DFT results

Calculations on ZrPd12Al3 [P4/mmm] with r2SCAN meta-GGA yield a partial DOS of Zr 4d states at E_F per eV and Zr atom of 0.50, a partial DOS of Pd 4d states at E_F per eV and Pd atom of 0.59 and a partial DOS of Al 3p states at E_F per eV and Al atom of 0.14.

With r2SCAN meta-GGA, we obtain for TaNb14In [P4/mmm] a Drude plasma frequency of 5.20 eV, an RMS Fermi velocity of 4.06 ×10⁵ m/s and a ρ_0λ product of 8.19 ×10⁻¹⁶ Ω m².

With r2SCAN meta-GGA, we obtain for monoclinic EuMnOTe2 [C2/m, #12] a magnetic moment per atom of 2.0 μ_B/atom.

Calculations on a-Si0.69B0.31O1.46N0.26 with r2SCAN+rVV10 (remark: a learned potential made the glass; the cells have voids) yield an optical dielectric constant of 2.26 and a static dielectric constant of 3.87.

With r2SCAN meta-GGA, we obtain for the hexagonal Sr2Pd12Ga7(11-21) surface [P-6, #174] a surface energy σ of 1.2 J m-2.

Calculations on a-La2O3-SiO2-HfO2 (molar ratio 49.3:32.8:17.9) with r2SCAN+rVV10 (remark: a learned potential made the glass) yield a mass density (ρ) of 5.959 g/cm^3, a modulus of elasticity of 83.174 GPa, a mean cation coordination number of 6.128, a mean bond length of 2.316 Å and a formation energy per atom of -3.606 eV per atom.

Calculations on monoclinic CsCO2N6 [P21/c, #14] with r2SCAN with spin–orbit coupling yield a spin-orbit-induced spin splitting in the valence band of 0.00 meV, a spin-splitting parameter α of the valence band of 0.00 eV Å, a magnitude of the conduction-band spin splitting of 0.00 meV and a spin-splitting parameter α of the conduction band of 0.00 eV Å.

With r2SCAN meta-GGA, we obtain for rhombohedral GdHfN2 [R-3m, #166] an average Bader volume of Gd of 14.9 Å^3, an average Bader volume of Hf of 11.2 Å^3 and an average Bader volume of N of 13.3 Å^3.

Calculations on monoclinic Zr2Ni2Ge [C2/c, #15] with r2SCAN meta-GGA yield a density of states at the Fermi level of 0.84 per eV per atom.

With r2SCAN meta-GGA, we obtain for tetragonal Nb2RuPt [P4/mmm, #123] (remark: metallic, and in good metals electrons carry most of the heat) a ratio of bulk to shear moduli (K/G) of 2.65, a longitudinal sound velocity of 5.44 km s⁻¹, a shear wave velocity of 2.73 km s⁻¹, a Debye velocity of 3.06 km s⁻¹, a θ_D of 362 K and a κ_L,min of 0.96 W/(m·K).

Calculations on orthorhombic La3Rh3Ga8 [Immm, #71] with r2SCAN meta-GGA yield an unscreened free-carrier plasma energy ħω_p of 2.77 eV, an unscreened plasma energy (minimum over polarisation directions) of 2.10 eV, a position of the lowest plasmon resonance of 13.37 eV, a solar absorptance of an opaque sample of 43 %, a visible light transmittance of a 10 nm film of 20 % and a hyperbolic bandwidth of 0.00 eV.

With HSE06 hybrid DFT, we obtain for a (001) surface slab of YFe4Sn6 (thickness: approx. 9 Å, indexing: ordered cell, substitution: Pb for outermost Sn) a calculated VBM–CBM gap of 0.0 eV.

With r2SCAN shifted to the HSE06 gap, we obtain for trigonal CsKSnF6 [P312, #149] a zero-frequency electronic refractive index of 1.36, an optical permittivity ε_opt of 1.86, a n(589 nm) of 1.37, a double refraction at long wavelengths of 0.007, a birefringence value (Δn) at λ = 589 nm of 0.007 and an Abbe value of 87.

Calculations on Hf2VB6 [P6/mmm] with r2SCAN meta-GGA yield a partial DOS of Hf 5d states at E_F per eV and Hf atom of 0.28, a partial DOS of V 3d states at E_F per eV and V atom of 0.95 and a partial DOS of B 2p states at E_F per eV and B atom of 0.062.

With r2SCAN shifted to the HSE06 gap, we obtain for MgSnSi2O6 [C2/c] a zero-frequency electronic refractive index of 1.79, an optical permittivity ε_opt of 3.20, a n(589 nm) of 1.83, a double refraction at long wavelengths of 0.068, a birefringence value (Δn) at λ = 589 nm of 0.081 and an Abbe value of 26.

Calculations on half-Heusler SmPtSb with r2SCAN meta-GGA yield a calculated density of 10.48 g/cm^3 and an energy above the lowest-energy combination of other phases of -144 meV per atom.